{"compound": "SrYNpO6", "space_group": "P-31c", "method": "r²SCAN", "Y 4d orbital occupancy per atom": 1.1, "yttrium 4d band centre (filled states only, valence band top at zero) [eV]": -2.15, "Np 6d orbital occupancy per atom": 1.7, "neptunium 6d band centre (filled states only, valence band top at zero) [eV]": -3.06, "Np 5f orbital occupancy per atom": 3.5, "neptunium 5f band centre (filled states only, valence band top at zero) [eV]": -1.80}
{"compound": "CuPtPd2", "space_group": "Cmcm, no. 63", "method": "r²SCAN", "Pd 4d orbital occupancy per atom": 9.3, "DOS-weighted average of E − E_F over occupied Pd 4d states [eV]": -2.71, "Pt 5d orbital occupancy per atom": 9.0, "DOS-weighted average of E − E_F over occupied Pt 5d states [eV]": -3.08, "Cu 3d orbital occupancy per atom": 9.8, "DOS-weighted average of E − E_F over occupied Cu 3d states [eV]": -2.10}
{"compound": "C8H8N2O2", "space_group": "P-1", "method": "r2SCAN+rVV10", "C 2p orbital occupancy per atom": 2.8, "carbon 2p band centre (filled states only, valence band top at zero) [eV]": -4.77, "H 1s orbital occupancy per atom": 0.7, "hydrogen 1s band centre (filled states only, valence band top at zero) [eV]": -5.49, "O 2p orbital occupancy per atom": 4.4, "oxygen 2p band centre (filled states only, valence band top at zero) [eV]": -3.50}
{"compound": "Rh4Si5", "space_group": "P2_1/m, no. 11", "method": "r²SCAN", "Rh 4d orbital occupancy per atom": 8.4, "DOS-weighted average of E − E_F over occupied Rh 4d states [eV]": -3.57, "Si 3p orbital occupancy per atom": 2.6, "DOS-weighted average of E − E_F over occupied Si 3p states [eV]": -4.53}
{"compound": "SrCrAmO4", "space_group": "I4mm", "method": "r2SCAN+U", "Cr 3d orbital occupancy per atom": 4.1, "chromium 3d band centre (filled states only, valence band top at zero) [eV]": -2.82, "Am 6d orbital occupancy per atom": 1.2, "americium 6d band centre (filled states only, valence band top at zero) [eV]": -3.79, "Am 5f orbital occupancy per atom": 6.2, "americium 5f band centre (filled states only, valence band top at zero) [eV]": -0.80}
{"compound": "AlMgCaBa", "space_group": "F-43m, no. 216", "method": "r²SCAN", "Ba 5p orbital occupancy per atom": 6.0, "DOS-weighted average of E − E_F over occupied Ba 5p states [eV]": -13.61, "Al 3p orbital occupancy per atom": 3.4, "DOS-weighted average of E − E_F over occupied Al 3p states [eV]": -0.95}
{"compound": "Tl2SeBr2Cl4", "space_group": "I4/m, no. 87", "method": "r2SCAN+rVV10", "Cl 3p orbital occupancy per atom": 5.3, "chlorine 3p band centre (filled states only, valence band top at zero) [eV]": -1.88}
{"compound": "vanadium monotelluride", "space_group": "P4/nmm, no. 129", "method": "r2SCAN+rVV10", "V 3d orbital occupancy per atom": 3.9, "vanadium 3d band centre (filled states only, valence band top at zero) [eV]": -1.81, "Te 5s orbital occupancy per atom": 1.8, "tellurium 5s band centre (filled states only, valence band top at zero) [eV]": -11.66, "Te 5p orbital occupancy per atom": 4.4, "tellurium 5p band centre (filled states only, valence band top at zero) [eV]": -3.30}